Within r²SCAN, Ti3MgLa2Sr2O12 [P1, triclinic] is found to have a shear modulus of 88.3 GPa, a Young's modulus of 223 GPa, a Poisson ratio of 0.26, a density of 5.59 g/cm³, a hydrostatic bulk modulus of 157 GPa and a universal anisotropy index of 0.21.

BaK2SbF [P4/mmm, tetragonal] was studied in r2SCAN+rVV10 shifted to the HSE06 gap, where its computed onset above band gap equals 0.02 eV, its onset of direct absorption at 10 per μm equals 2.40 eV, its direct absorption at 589 nm equals 8.0 per μm and its efficiency of an ideal solar cell 0.5 μm thick by direct absorption equals 32.1 %.

MnMgP2O7 [C2, monoclinic] was studied in HSE06, where its computed band gap equals 5.71 eV.

Experimentally, CdS (P63mc) has a defect level below the conduction band of 0.0338 eV (for In, donor) and a defect level below the conduction band of 27 meV (for In, donor, from fit to carrier concentration versus temperature, temperature-dependent Hall effect). In on Cd's site in rock-salt CdS [Fm-3m] was studied in r2SCAN with HSE06 band edges (remark: Its formation energy is below zero at every Fermi level, so either the crystal takes up this defect in bulk, or a competing phase that would limit it isn't listed), where its transition level above valence band (+1/0) equals 1.23 eV and its transition level below conduction band (+1/0) equals 0.00 eV.

Within r2SCAN+U+rVV10, MnMg2Br6 [P-31m, trigonal] is found to have a bulk modulus of 22 GPa.

Within r²SCAN, Ni9V2As [P4/mmm, tetragonal] is found to have a magnetic moment of 0.15 μB/atom.

Within r²SCAN, Au2PdV2 [C2/m, monoclinic] is found to have a density of 12.71 g/cm³, a cohesive energy of 4.18 eV/atom and a states at Fermi level of 0.459 per eV per atom.

wurtsalt ZrZnN2 [P3m1, trigonal] was studied in r²SCAN, where its electronic permittivity equals 7.94, its ionic permittivity equals 28.7, its refractive index equals 2.82, its birefringence equals 0.289, its reflectance below the gap equals 0.227 and its electronic polarisability equals 8.19 Å³ per formula unit.

Within r2SCAN+rVV10, Rb2SiP2 [Ibam, orthorhombic] is found to have a lattice thermal conductivity along a at 300 K by the Boltzmann equation in r2SCAN of 1.31 W/(m K), a lattice thermal conductivity along b at 300 K by the Boltzmann equation in r2SCAN of 0.96 W/(m K), a lattice thermal conductivity along c at 300 K by the Boltzmann equation in r2SCAN of 4.88 W/(m K), a free path beyond which half of the heat is carried at 300 K by the Boltzmann equation in r2SCAN of 12.2 nm, a mean lattice thermal conductivity with one isotope of each element at 300 K by the Boltzmann equation in r2SCAN of 2.40 W/(m K) and a share of the heat-carrying phonons' scattering that is by four-phonon collisions at 300 K by the Boltzmann equation in r2SCAN of 9.3 %.

Al2CoY [Cmmm, orthorhombic] was studied in r²SCAN, where its volume equals 18.4 Å³/atom.

Ga2Pd2ScY [P-3m1, trigonal] was studied in r²SCAN, where its shear modulus equals 38.8 GPa, its Young's modulus equals 103 GPa, its Poisson ratio equals 0.33, its density equals 7.22 g/cm³, its hydrostatic bulk modulus equals 94.2 GPa and its universal anisotropy index equals 0.55.

The As_Se defect in rock salt MgSe (at the allowed chemical potentials that minimize its formation energy) was studied in r2SCAN with HSE06 band edges (remark: further charges may be stable), where its formation energy with Fermi level in mid gap equals 0.80 eV.

Within rVV10, AuC2N3 [Cmcm, orthorhombic] (+2.4% biaxial strain parallel to (001), zero out-of-plane strain) (remark: without LO-TO splitting) is found to have a highest zone-center phonon of 2344 cm-1.

Measurements on NiTe2 (P-3m1) find a formation enthalpy of -21 kcal/mol (298 K). Within HSEsol, 1T-NiTe2 [P-3m1, trigonal] is found to have a formation energy of -0.33 eV/atom.

Within r2SCAN+rVV10, K6ZnS4 [P63mc] is found to have a computed band gap of 2.28 eV.

Within r²SCAN, CrBaS2 (100) [P4/nmm, tetragonal] (CrBaS2 termination above CrBaS2) is found to have a work function of 3.39 eV.

amorphous Ta57Zr43 oxide was studied in r2SCAN+rVV10 (remark: a learned potential made the glass), where its Cahill-Pohl minimum thermal conductivity at 300 K equals 0.90 W/(m K), its Cahill-Pohl minimum thermal conductivity at high temperature equals 0.99 W/(m K), its longitudinal speed of sound equals 4.70 km/s and its transverse speed of sound equals 2.54 km/s.

Within r2SCAN+rVV10, C14H12ClCoN11 [P2_1, monoclinic] is found to have a field gradient Vzz (Co) of -12.9 ×10²¹ V/m², a field gradient's asymmetry (Co) of 0.76, a quadrupole coupling size (Co) of 131 MHz, a highest NQR line (Co) of 26.5 MHz, a field gradient Vzz (Cl) of -3.94 ×10²¹ V/m² and a field gradient's asymmetry (Cl) of 0.63.

Within r²SCAN, BaRu2BiP [I4mm] is found to have a density of states within about 0.2 eV of the Fermi level of 0.447 states/eV per atom, a shear modulus (Hill average) of 32.98 GPa, a Young's modulus (Hill average) of 85.58 GPa, an elastic constant C11 of 137.2 GPa, an elastic constant C12 of 72.39 GPa and an elastic constant C13 of 53.43 GPa.

Within r²SCAN, MnZr3C [P4/nmm, tetragonal] is found to have a magnetic moment of 0.00 μB/atom.

Ni2Co [C2/m, monoclinic] was studied in r²SCAN, where its states at the Fermi level per eV per atom of its element (Co 3d) equals 0.92 and its states at the Fermi level per eV per atom of its element (Ni 3d) equals 1.17.

Within r²SCAN, CrNiSi2 [P21/m] is found to have a largest atomic moment of 1.81 μB, a magnetisation of 0.00 T, a size of the spin polarisation at Fermi level of 0.00 % and a lead of parallel spins over the best other order of -67 meV per magnetic atom.

Within r2SCAN+rVV10, BiLa2K3Te6 [C2/m, monoclinic] is found to have an electrons per atom (filled shells, K 3p) of 6.0, a band centre from the valence band top (filled shells, K 3p) of -13.32 eV, an electrons per atom (filled shells, La 5d) of 1.8, an electrons per atom (filled shells, La 4f) of 0.2, a band centre from the valence band top (filled shells, La 4f) of -0.53 eV and an electrons per atom (filled shells, Bi 6s) of 2.0.

Sn4GaPd3Sr2 [P-4m2, tetragonal] was studied in r²SCAN, where its mean Bader basin volume (Sr) equals 19.8 Å³, its mean Bader basin volume (Pd) equals 24.6 Å³, its mean Bader basin volume (Ga) equals 20.9 Å³ and its mean Bader basin volume (Sn) equals 25.3 Å³.